CuMnInSe₃ (Cm, monoclinic) by r²SCAN+rVV10 -> entropy of lattice vibrations at 50 K 38.4 J/(mol K), entropy of lattice vibrations at 100 K 94.2 J/(mol K), entropy of lattice vibrations at 200 K 178.2 J/(mol K), entropy of lattice vibrations at 298 K 234.0 J/(mol K), entropy of lattice vibrations at 600 K 336.0 J/(mol K), entropy of lattice vibrations at 1000 K 411.6 J/(mol K)
MgS (R3m) by r2SCAN -> entropy of lattice vibrations at 50 K 3.6 J/(mol K), entropy of lattice vibrations at 100 K 13.2 J/(mol K), entropy of lattice vibrations at 200 K 33.8 J/(mol K), entropy of lattice vibrations at 298 K 50.2 J/(mol K), entropy of lattice vibrations at 600 K 82.6 J/(mol K), entropy of lattice vibrations at 1000 K 107.4 J/(mol K); vs measured: MgS (Fm-3m): standard entropy 12.03 cal/(mol K) (298 K)
CuAlTe2 (I-42d) by r²SCAN+rVV10 -> entropy of lattice vibrations at 50 K 22.8 J/(mol K), entropy of lattice vibrations at 100 K 58.4 J/(mol K), entropy of lattice vibrations at 200 K 112.0 J/(mol K), entropy of lattice vibrations at 298 K 148.0 J/(mol K), entropy of lattice vibrations at 600 K 215.6 J/(mol K), entropy of lattice vibrations at 1000 K 266.0 J/(mol K)
orthorhombic CaVO₃ by r²SCAN+U -> entropy of lattice vibrations at 50 K 3.0 J/(mol K), entropy of lattice vibrations at 100 K 18.0 J/(mol K), entropy of lattice vibrations at 200 K 57.0 J/(mol K), entropy of lattice vibrations at 298 K 92.0 J/(mol K), entropy of lattice vibrations at 600 K 168.0 J/(mol K), entropy of lattice vibrations at 1000 K 229.0 J/(mol K)
CaZr(SO₄)₃ (R3c, rhombohedral) by r2SCAN -> entropy of lattice vibrations at 50 K 41 J/(mol K), entropy of lattice vibrations at 100 K 109 J/(mol K), entropy of lattice vibrations at 200 K 230 J/(mol K), entropy of lattice vibrations at 298 K 328 J/(mol K), entropy of lattice vibrations at 600 K 551 J/(mol K), entropy of lattice vibrations at 1000 K 746 J/(mol K)
YAg₃Sc₂Se₆ (C2/m, monoclinic) by r2SCAN -> entropy of lattice vibrations at 50 K 109 J/(mol K), entropy of lattice vibrations at 100 K 241 J/(mol K), entropy of lattice vibrations at 200 K 420 J/(mol K), entropy of lattice vibrations at 298 K 534 J/(mol K), entropy of lattice vibrations at 600 K 739 J/(mol K), entropy of lattice vibrations at 1000 K 892 J/(mol K)
ordered Sc₀.₅Al₀.₅N (Pmc2₁, orthorhombic) by r2SCAN -> entropy of lattice vibrations at 50 K 0.8 J/(mol K), entropy of lattice vibrations at 100 K 4.2 J/(mol K), entropy of lattice vibrations at 200 K 15.4 J/(mol K), entropy of lattice vibrations at 298 K 26.8 J/(mol K), entropy of lattice vibrations at 600 K 54.8 J/(mol K), entropy of lattice vibrations at 1000 K 78.6 J/(mol K)
CaAgBi (P6₃mc, hexagonal) by r²SCAN+rVV10 -> entropy of lattice vibrations at 50 K 24.9 J/(mol K), entropy of lattice vibrations at 100 K 59.7 J/(mol K), entropy of lattice vibrations at 200 K 105.9 J/(mol K), entropy of lattice vibrations at 298 K 134.7 J/(mol K), entropy of lattice vibrations at 600 K 186.3 J/(mol K), entropy of lattice vibrations at 1000 K 224.4 J/(mol K)
MnZrSe3 (C2/m) by r2SCAN -> entropy of lattice vibrations at 50 K 29.5 J/(mol K), entropy of lattice vibrations at 100 K 79.5 J/(mol K), entropy of lattice vibrations at 200 K 152.0 J/(mol K), entropy of lattice vibrations at 298 K 199.0 J/(mol K), entropy of lattice vibrations at 600 K 284.5 J/(mol K), entropy of lattice vibrations at 1000 K 347.5 J/(mol K)
tungstenite (tungsten disulfide) (WS2) (P6₃/mmc, hexagonal) by r²SCAN+rVV10 -> entropy of lattice vibrations at 50 K 4.8 J/(mol K), entropy of lattice vibrations at 100 K 16.5 J/(mol K), entropy of lattice vibrations at 200 K 44.1 J/(mol K), entropy of lattice vibrations at 298 K 67.2 J/(mol K), entropy of lattice vibrations at 600 K 114.9 J/(mol K), entropy of lattice vibrations at 1000 K 152.1 J/(mol K); vs measured: standard entropy 64.9 J/(mol K) (hexagonal, 298 K)
TbScO3 (Pnma) by r2SCAN -> entropy of lattice vibrations at 50 K 7.5 J/(mol K), entropy of lattice vibrations at 100 K 25.5 J/(mol K), entropy of lattice vibrations at 200 K 66.0 J/(mol K), entropy of lattice vibrations at 298 K 101.5 J/(mol K), entropy of lattice vibrations at 600 K 178.0 J/(mol K), entropy of lattice vibrations at 1000 K 239.5 J/(mol K)
AuF (gold(I) fluoride) (P2₁/m, monoclinic) by r²SCAN+rVV10 -> entropy of lattice vibrations at 50 K 9.2 J/(mol K), entropy of lattice vibrations at 100 K 23.6 J/(mol K), entropy of lattice vibrations at 200 K 47.4 J/(mol K), entropy of lattice vibrations at 298 K 64.4 J/(mol K), entropy of lattice vibrations at 600 K 97.4 J/(mol K), entropy of lattice vibrations at 1000 K 122.4 J/(mol K)